DFT results

At the HSE06 with spin–orbit coupling level, holes in HfGeSe in P4/nmm shows a S (300 K, doping 1e+18 cm⁻³) of 14 uV/K, a S (300 K, doping 1e+19 cm⁻³) of 17 uV/K, a S (300 K, doping 1e+20 cm⁻³) of 43 uV/K and a S (300 K, doping 1e+21 cm⁻³) of 38 uV/K. According to r2SCAN with spin–orbit coupling, electrons in Cd2TeSe in P3m1 (remark: The undoped crystal's own electrons and holes change the coefficient by 10 μV/K or more up to 10¹⁸ per cm³ at 900 K, and the second set's often at heavier doping and lower temperature too. Those values hang on the gap, and on giving electrons and holes the same relaxation time. r2SCAN usually makes a gap too narrow. HSE06 gives these bands a gap of 0.78 eV) has a S (300 K, doping 1e+18 cm⁻³) of -200 uV/K and a S (300 K, doping 1e+19 cm⁻³) of -68 uV/K. At the r2SCAN with spin–orbit coupling level, electrons in Cu3Ta7O19 in P63/m shows a S (300 K, doping 1e+18 cm⁻³) of -572 uV/K, a S (300 K, doping 1e+19 cm⁻³) of -376 uV/K, a S (300 K, doping 1e+20 cm⁻³) of -190 uV/K and a S (300 K, doping 1e+21 cm⁻³) of -31 uV/K. At the r2SCAN with spin–orbit coupling level, holes in Ba5SrO6 in C2/m shows a S (300 K, doping 1e+18 cm⁻³) of 669 uV/K, a S (300 K, doping 1e+19 cm⁻³) of 472 uV/K, a S (300 K, doping 1e+20 cm⁻³) of 284 uV/K and a S (300 K, doping 1e+21 cm⁻³) of 129 uV/K.